mBEEF gives Pd2MgCaO6 (space group Amm2) an average electron effective mass of 1.48 m_e.
GAM gives PbSnSSe (space group P2/m) (-1.5% uniaxial strain along [100]) a wavenumber of the lowest-lying optical phonon at the Brillouin zone centre (negative if imaginary) of -102.3 cm^-1.
r2SCAN gives AgNi2La5 (space group I4/mcm) a magnetic moment of 0.18 Bohr magnetons per atom.
HSE06 predicts that ScFeBa2O6 (space group Fm-3m) has a calculated smallest direct gap of 2.20 eV.
r2SCAN with HSE06 band edges predicts that an IrRu gate electrode on amorphous Al2O3 (remark: a learned potential made the glass; doubtful) has a hole injection barrier of 3.832 eV.
r2SCAN gives RhCa7Sr24O32 (space group Pm) a theoretical density of 4.75 g/cm3, a formation energy with respect to competing phases of 74 meV per atom and an E_coh of 5.30 eV per atom.
r2SCAN+rVV10 gives C8H6Br2N2S (space group Pca21) a number of electrons in occupied 2p states per C atom of 2.6, a C 2p-band center vs. VBM (occupied states) of -5.15 eV, a number of electrons in occupied 1s states per H atom of 0.6, a H 1s-band center vs. VBM (occupied states) of -6.11 eV, a number of electrons in occupied 2p states per N atom of 3.5 and a N 2p-band center vs. VBM (occupied states) of -3.91 eV.
HSE06 predicts that Zn on In's site in bixbyite In2O3 (space group Ia-3) (site 24d at 0.28 0 0.25) has a (2+/1+) level relative to the valence band maximum of 0.64 eV, a (2+/1+) level's depth below the conduction band minimum of 1.96 eV, a (1+/1−) level relative to the valence band maximum of 1.14 eV and a (1+/1−) level's depth below the conduction band minimum of 1.45 eV.
r2SCAN gives TcSrPH (space group P4/nmm) a Tc quadrupolar coupling constant CQ (absolute value) of 24.0 MHz, a highest ν_NQR(Tc) of 4.00 MHz, an EFG tensor eigenvalue Vzz for P of -2.15 ×10²¹ V/m², an EFG asymmetry parameter η at the P site of 0.00 and an EFG tensor eigenvalue Vzz for H of 0.01 ×10²¹ V/m².
r2SCANh gives ordered AlP0.5As0.5 (space group P3m1) (-1.2% biaxial strain in the (0001) plane) a mean atomic volume of 21.1 A^3/atom.
r2SCAN gives PdInTaO6 (space group P42nm) a u_rms of Pd along c at 298 K of 0.047 Å, an rms vibrational amplitude of palladium in a direction perpendicular to c at 298 K of 0.051 Å, a u_rms of In along c at 298 K of 0.055 Å, an rms vibrational amplitude of indium in a direction perpendicular to c at 298 K of 0.067 Å, a u_rms of Ta along c at 298 K of 0.051 Å and an rms vibrational amplitude of tantalum in a direction perpendicular to c at 298 K of 0.058 Å.
r2SCAN+rVV10 predicts that C10H8N4O2 (space group P-1) has a number of electrons in occupied 2p states per N atom of 2.8 and a N 2p-band center vs. VBM (occupied states) of -5.01 eV.
r2SCAN+U gives CoGe(BO3)2 (space group R-3) a magnetic moment of 0.30 Bohr magnetons per atom.
r2SCAN predicts that Li6Br2I3Cl (space group P1) has a mean atomic volume of 27.9 A^3/atom.
PET-OMat-S (machine-learned potential) gives Zr substituting for Hf (site 2 of 2) in Hf3TaRu4 (space group P4/mmm) (1 in 12) a substitution energy of 0.29 eV.
r2SCAN+U gives Mn2ZnK3F9 (space group P-3m1) a Mn quadrupolar coupling constant CQ (absolute value) of 0.693 MHz and a highest ν_NQR(Mn) of 0.208 MHz.
HSE06 gives C14H16N2O2S (space group P-1) a calculated smallest direct gap of 3.85 eV and a calculated energy gap including spin-orbit interaction of 3.77 eV.
r2SCAN predicts that the (1 1 4) facet of D023 InPd3 (remark: on (114), next to Pd) has a r2SCAN activation energy for dissociation of adsorbed H2S of 0.15 eV, a r2SCAN dissociative adsorption energy of H2S (adjacent fragments) of -1.24 eV and a r2SCAN transition-state energy for H2S dissociation of -0.658 eV.
r2SCAN gives Ga4Ru5Sc (space group P4/mmm) a Re(ε) at 633 nm of 1.4 and an Im(ε) at 633 nm of 7.3.
r2SCAN predicts that beta-tridymite SiO2 (space group P63/mmc) (+1.2% shear strain between [1-100] and [0001]) (remark: doubtful) has a hole eff. mass (directional harmonic avg.) of 1.471 m_e.
r2SCAN+rVV10 shifted to the HSE06 gap predicts that InLuFr2I6 (space group Fm-3m) has a refractive index extrapolated to infinite wavelength of 2.05, an optical dielectric constant of 4.22, a n at 589 nm of 2.17, an Abbe number Vd of 11, a lowest photon energy with direct absorption coefficient α_dir ≥ 1 μm⁻¹ of 3.07 eV and a calculated absorption threshold measured from the band-gap energy of 0.05 eV.
r2SCAN+rVV10 predicts that UCsSeS (space group R3m) has an EFG tensor eigenvalue Vzz for S of -0.25 ×10²¹ V/m², an EFG asymmetry parameter η at the S site of 0.00, a S quadrupolar coupling constant CQ (absolute value) of 0.412 MHz and a highest ν_NQR(S) of 0.206 MHz.
r2SCAN predicts that SrCdCu2As2 (space group P-3m1) has a mean density of states in a window of roughly ±0.2 eV centred on EF of 0.098 states/eV per atom, a Hill shear modulus of 18.44 GPa, a Hill Young's modulus EH of 50.99 GPa, a C11 of 157.7 GPa, a C12 of 61.57 GPa and a C13 of 41.05 GPa.
r2SCAN+rVV10 gives Y3Sb2P (space group P-3m1) a C11 of 128 GPa, a C12 of 37.3 GPa, a C13 of 52.5 GPa, a C33 of 121 GPa, a C44 of 63.6 GPa and a C14 of 19.3 GPa.
r2SCAN predicts that La2FeAl3 (space group P63/mmc) has a number of electrons in occupied 3p states per Al atom of 2.2 and a centroid of the occupied Al 3p PDOS (EF = 0) of -2.48 eV.
LDA gives BiAsS4 (space group I-4) a hole eff. mass (directional harmonic avg.) of 0.690 m_e.
r2SCAN gives Tl2CuAsO4 (space group P21) a distance to the convex hull of 29 meV per atom, an E_coh of 3.85 eV per atom, a theoretical density of 7.18 g/cm3 and a formation energy per atom including spin-orbit coupling of -1.025 eV per atom.
r2SCAN predicts that AlFe2Zr2 (space group Cmmm) has a shortest Fe–Fe bond length of 2.34 Å, a distance between the nearest iron and aluminum atoms of 2.68 Å and a distance between the nearest zirconium and iron atoms of 2.68 Å.
r2SCANh predicts that Zn2Al2S5 (space group P21) (remark: without LO-TO splitting) has a highest Γ-point phonon frequency of 484 cm^-1.
r2SCAN predicts that Ni5Zn2Ge (space group I4/mmm) has a hyperbolic bandwidth of 0.00 eV and an interband ε2 averaged over 800–2500 nm of 39.
r2SCAN+rVV10 gives a self-trapped hole in Cu2HgSiTe2Se2 (space group C2) (remark: no self-trapped carrier was found) an EST of 0.00 eV.
r2SCAN+D3(BJ) predicts that neutral Va_O (site 3 of 3) in Sc5CO5 (space group C2/m) (33-atom cell) has a mean density of states in a window of roughly ±0.4 eV centred on EF of 0.201 states/eV per atom.